When Sc2BO in No. 63 is calculated with r2SCAN, the bulk modulus is 156 GPa.
When a (110)-oriented film of ScAu (thickness of about 14 Å, with substitution of the outermost Sc by Ti) is calculated with HSE06, the computed band gap is 0.00 eV.
We ran r2SCAN on SrCuSn in No. 187 and found that its reflectance (450 nm) is 34 %, its reflectance (550 nm) is 49 %, its reflectance (633 nm) is 54 % and its reflectance (650 nm) is 56 %.
When Na3CrH7 in Cm is calculated with r2SCAN, the distance to the next valence band of its spin is 0.00 eV.
We ran r2SCAN+U on FeBO3 in No. 62 (600 K) and found that its frequency below which heat is carried (50%) is 101 cm-1 and its frequency below which heat is carried (90%) is 254 cm-1.
We ran r2SCAN+rVV10 on NiS in No. 164 and found that its density is 4.70 g/cm³, its cohesive energy is 4.38 eV/atom and its states at Fermi level is 0.831 per eV per atom. When NiS (phase not stated) is measured, the cohesive energy is 189 kcal/mol. When NiS (rhombohedral, R3m) is measured, the density is 5.5 g/cm³.
When K4NiO4 in No. 137 is calculated with r2SCAN+U, the field gradient Vzz (K) is 1.81 ×10²¹ V/m², the field gradient's asymmetry (K) is 0.63, the quadrupole coupling size (K) is 2.64 MHz, the highest NQR line (K) is 1.40 MHz, the field gradient Vzz (Ni) is -13.0 ×10²¹ V/m² and the field gradient's asymmetry (Ni) is 0.00.
When In6PBi4Sb in No. 156 is calculated with PET-MAD-S 1.6 (machine-learned potential), the shear modulus (Hill average) is 18.22 GPa, the Young's modulus (Hill average) is 47.24 GPa, the elastic constant C11 is 64.33 GPa, the elastic constant C12 is 28.84 GPa, the elastic constant C13 is 21.93 GPa and the elastic constant C33 is 74.55 GPa.
We ran r2SCAN+rVV10 on PdZr2Se6 in C2/m and found that its volume is 23.8 Å³/atom.
We ran r2SCAN, harmonic on TaVB3 in No. 63 and found that its top of the phonon spectrum by r2SCAN is 851 cm⁻¹, its lowest phonon among the waves that double the cell (negative if imaginary) by r2SCAN is 68 cm⁻¹, its ratio of the lowest phonon gap's upper edge to its lower (1 if there is no gap) by r2SCAN is 1.37 and its harmonic heat capacity per volume at 298 K by r2SCAN is 2.973 MJ/(m³·K).
When Sr3Ga4O9 in P-1 is calculated with r2SCAN, the volume is 15.1 Å³/atom.
When LiMn6O12 in No. 10 is calculated with HSE06, the density is 5.09 g/cm³ and the energy above competing phases is 94 meV/atom.